Computed values

* MgCoCrS4 in Imma: r2SCAN single-crystal elastic constant C44 49.8 GPa, single-crystal elastic constant C55 53.7 GPa, single-crystal elastic constant C66 24.6 GPa